{"compound": "tetragonal LaNiAuGe2", "space_group": "I-4m2, tetragonal", "method": "r2SCAN", "⟨q_Bader⟩(La) [e]": 1.58, "⟨q_Bader⟩(Ni) [e]": -0.18, "⟨q_Bader⟩(Au) [e]": -0.85, "⟨q_Bader⟩(Ge) [e]": -0.27}
{"compound": "tetragonal K2Ba3Zr2Nb14O23F2", "space_group": "I4/mmm, tetragonal", "method": "r2SCAN", "formation energy per atom [eV/atom]": -2.7}
{"compound": "melt-quenched amorphous Si2N2O", "system": "N_i center, mean over sites", "method": "HSE06", "remark": "this method missed its lab check in oxides; a learned potential made the glass", "vertical level position in the gap measured from EV, charge change +1 to 0 [eV]": 2.75, "Ec − E_vert(+1→0) [eV]": 1.93, "vertical level position in the gap measured from EV, charge change 0 to +1 [eV]": -0.21, "Ec − E_vert(0→+1) [eV]": 4.80, "vertical level position in the gap measured from EV, charge change 0 to -1 [eV]": 3.80, "Ec − E_vert(0→-1) [eV]": 0.88}
{"compound": "ThCr2Si2-type RbCo2Se2", "method": "r2SCAN", "Co NQCC (absolute value) [MHz]": 89.4, "highest pure quadrupole resonance frequency of cobalt [MHz]": 18.8, "principal EFG component Vzz at the Se site [×10²¹ V/m²]": -8.63, "ηQ(Se)": 0.91}
{"compound": "orthorhombic ZnSiPAs", "space_group": "I212121, orthorhombic", "method": "PBEsol", "volume [Å3/atom]": 20}
{"compound": "orthorhombic MnS2 (manganese disulphide)", "space_group": "Pnnm, orthorhombic", "method": "r2SCAN", "average Bader volume of Mn [Å^3]": 9.7, "average Bader volume of S [Å^3]": 21.3}
{"compound": "monoclinic CaAg(SeO4)2", "space_group": "C2/m, monoclinic", "method": "r2SCAN", "largest magnetic moment from the spin density integrated over an atomic sphere [μB]": 0.48}
{"compound": "PbUO4", "space_group": "Pbcm", "system": "F on O's site, site 8e at 0.3 0.09 0.58, in the growth that favours it most", "method": "r²SCAN with HSE06 band edges", "defect formation energy at mid-gap [eV]": 0.06}
{"compound": "monoclinic SrCa4O5", "space_group": "C2/m, monoclinic", "method": "rigid-ion Morse (force field)", "volume [Å3/atom]": 14}
{"compound": "tetragonal SrNbO2N (strontium niobium oxynitride)", "space_group": "P42/mcm, tetragonal", "method": "r2SCAN", "energy above the ground-state hull [meV atom⁻¹]": 71, "atomisation energy per atom [eV/atom]": 6.22, "density ρ [g/cc]": 5.72}
{"compound": "monoclinic K3BAs2", "space_group": "C2/c, monoclinic", "system": "C_As center, in the growth that favours it most", "method": "r²SCAN+rVV10 with HSE06 band edges", "remark": "further charges may be stable", "defect formation energy at mid-gap [eV]": 2.24}
{"compound": "orthorhombic Ca3Sn2O7", "space_group": "Cmc21, orthorhombic", "method": "GW (G0W0@r²SCAN)", "calculated smallest direct band-gap energy Eg,dir [eV]": 5.13, "VBM quasiparticle weight Z": 0.77, "quasi-particle pole strength at the conduction band bottom": 0.83, "calculated Eg^SOC [eV]": 5.07, "calculated lowest direct bandgap including spin-orbit interaction [eV]": 5.13}